{"formula": "PdSe2Br6", "sg": "P-1, No. 2", "xc": "optB86b-vdW", "unit cell volume (9 atoms) [Å³]": 272.8}
{"formula": "KAg3O2", "sg": "P-3m1", "xc": "revPBE", "unit cell volume [Å³]": 158.0, "number of formula units Z": 1}